Formula	Space group	System	Method	Remark	Result
In10GaSn4	I4/m	-	r2SCAN meta-GGA	-	ΔH_f 0.05 eV/atom
ScInSe3	Cmc21	electrons	HSE06 + spin-orbit coupling	-	Seebeck coefficient S at T = 900 K and doping concentration 1e+18 cm⁻³ -642 μV K⁻¹; Seebeck coefficient S at T = 900 K and doping concentration 1e+19 cm⁻³ -446 μV K⁻¹; Seebeck coefficient S at T = 900 K and doping concentration 1e+20 cm⁻³ -248 μV K⁻¹; Seebeck coefficient S at T = 900 K and doping concentration 1e+21 cm⁻³ -74 μV K⁻¹
Al2PrSi2(0001)	P-3m1, trigonal	-	r2SCAN meta-GGA	-	E_surf 0.89 J/m²
TiAs2S6	R3, rhombohedral	-	DFT-LDA	-	atomic volume 22.4 Å^3/atom
BiLi3Te4	Cmmm, orthorhombic	-	HSE06 hybrid DFT	-	lowest optical-branch frequency at the BZ center (negative for an imaginary mode) 40.00 cm⁻¹
C14H9CuN6S	P-1, triclinic	-	r2SCAN+rVV10	-	H 1s electron count per atom (filled states) 0.6; occupied H 1s band center relative to the valence band maximum -6.96 eV; S 3p electron count per atom (filled states) 4.3; occupied S 3p band center relative to the valence band maximum -4.13 eV
GeBr2F10	P21/c, monoclinic	-	r2SCAN+rVV10 and r2SCAN	-	position of the strongest infrared absorption band 491 cm⁻¹; absolute infrared intensity of the most intense band 654 km/mol; total infrared absorption intensity 3513 km/mol; highest polar LO phonon frequency 731 cm⁻¹
SnRh2Ca6	Immm, orthorhombic	-	r2SCAN meta-GGA	-	magnetization 0.060 T; spin polarization at the Fermi level -49 %
andalusite (Al2SiO5)	-	(010) surface plane, terminated by AlO2 (out of AlO4) over half a plane of Si, 2 O (out of AlO4) and O, from the bulk band edges	r2SCAN meta-GGA	-	surface ionisation energy 7.37 eV
Al2PdRh	P4/mmm, tetragonal	-	r2SCAN meta-GGA	-	bandwidth of hyperbolic dispersion 0.00 eV; mean imaginary dielectric constant ε₂ due to interband transitions at wavelengths of 800 to 2500 nm 21
AgCu3In4Te8	P1	-	HSE06 + spin-orbit coupling	-	intrinsic carrier concentration at 600 K 5.6e+15 cm^-3; intrinsic carrier concentration at 900 K 1.4e+17 cm^-3
Pt4RuNi5	P4/mmm, tetragonal	-	r2SCAN meta-GGA	-	EFG asymmetry (Ru) 0.00
amorphous Al50B50 oxide	-	-	r2SCAN+rVV10	a learned potential made the glass	specific mass 2.55 g/cc
LaTi2Ir2	I4/mmm	(103) surface, ending in Ti over Ir	r2SCAN meta-GGA	-	scalar surface stress ½ Tr f (positive if tensile) 2.3 N/m
SnMnRb2S4	I-4, tetragonal	-	r2SCAN+rVV10	-	m_e* in the ab plane 1.6 m0; electron mass parallel to the c-axis 4.4 m0
hexagonal VP (10-10)/cubic InAs (100)	-	-	r2SCAN+rVV10	-	shortest interatomic distance across the interface 2.54 angstrom; interface dipole Δ -0.22 eV